First-principles data

monoclinic Zr4V2O11 [C2/m] | PBE | volume of the unit cell (Z = 2) 452.5 Å³ | volume per atom 13.31 Å³
tetragonal Pt12Co2Ni [I4/m] | EAM (force field) | volume of the conventional unit cell (30 atoms) 424.4 Å³
Sn4Ge2Si3C3 [P1] | HSE06 | unit cell volume 234.6 Å³ | number of formula units Z 1
Ca3Pd4Sn2 [C2/m] | SevenNet-l3i5 (machine-learned potential) | volume of the conventional unit cell 416.1 Å³ | number of formula units Z 2
Sc3Hf3OsSb2 [P-62m] | r2SCAN | volume of the conventional unit cell (9 atoms) 198.6 Å³
orthorhombic CoRuB2 [Pmn21] | r2SCAN | unit cell volume (8 atoms) 69.36 Å³
hexagonal Na4BaCS [P-6m2] | PBEsol | unit cell volume 175.3 Å³ | number of formula units Z 1
ScGaF6 [Fm-3m] | PET-MAD-S 1.6 (machine-learned potential) | volume of the conventional unit cell 474.3 Å³ | number of formula units Z 4
orthorhombic K2PdSe2 [Cmc21] | SevenNet-0 (machine-learned potential) | conventional cell volume (Z = 4) 576.3 Å³
monoclinic Ag16Hg8Ge7TcO32 [P2] | r2SCAN | conventional cell volume 970.9 Å³ | number of formula units Z 1
tetragonal CsRh3O6 [P-4] | r2SCAN | cell volume (Z = 4) 601.2 Å³ | volume per atom 15.03 Å³
full-Heusler TiCo2Sn | SOGGA | unit-cell volume 215.0 Å³ | number of formula units Z 4
monoclinic InGaAl2P4 [Pm] | GFN1-xTB (tight binding) | conventional cell volume 181.8 Å³ | number of atoms in the cell 8
cubic TiH2 | LDA | unit cell volume (12 atoms) 81.92 Å³ | volume per atom 6.827 Å³
hcp Zr | PBEsol | volume of the conventional unit cell 44.90 Å³ | number of atoms in the cell 2
cubic BaSrAgBi [F-43m] | HSE06 | volume of the conventional unit cell (Z = 4) 563.9 Å³
Ta4Al2CN [P-3m1] | SevenNet-0 (machine-learned potential) | unit cell volume 114.5 Å³ | number of formula units Z 1
orthorhombic SrAg3GaSe4 [Pnma] | r2SCAN | volume of the conventional unit cell (Z = 4) 917.3 Å³
orthorhombic CrZrTaC3 [Imm2] | r2SCAN | cell volume V 134.9 Å³ | number of formula units Z 2
BaCuO2 [P4/mmm] | HSE12s | unit cell volume (4 atoms) 59.70 Å³
orthorhombic Pt5NiAl6 [Cmmm] | PBEsol | conventional cell volume (Z = 2) 334.3 Å³
tetragonal Nd3Zn2Cl2 [I4/mmm] | r2SCAN+rVV10 | cell volume V 328.9 Å³ | number of formula units Z 2 | volume per atom 23.49 Å³
K [Fm-3m] | PBEsol (remark: doubtful) | unit cell volume 283.7 Å³ | number of atoms in the cell 4
rhombohedral MoAlO2 [R-3m] | r2SCAN | unit cell volume (hexagonal axes, 12 atoms) 132.0 Å³
BePN2 [P21/c] | r2SCAN | unit cell volume (16 atoms) 144.5 Å³ | volume per atom 9.030 Å³
cubic Ti [Fm-3m] | LDA | cell volume V (4 atoms) 64.23 Å³
orthorhombic K2MgAu9 [Pmmm] | r2SCAN | unit-cell volume (12 atoms) 258.0 Å³
monoclinic In3Ga2AlP6 [Pm] | PBEsol | unit cell volume 271.8 Å³ | number of formula units Z 1 | volume per atom 22.65 Å³
tetragonal SiO2 [I41/amd] | PET-OMat-S (machine-learned potential) | conventional cell volume (Z = 4) 105.8 Å³ | volume per atom 8.818 Å³
SnGeO3 [R-3] | r2SCAN+rVV10 | unit cell volume (hexagonal axes) 438.0 Å³ | number of atoms in the cell 30
cubic SrTiO3 [Pm-3m] | rSCAN | volume of the conventional unit cell 59.75 Å³ | number of atoms in the cell 5
monoclinic Ta3Nb2VC6 [C2/m] | r2SCAN | volume of the unit cell (24 atoms) 260.4 Å³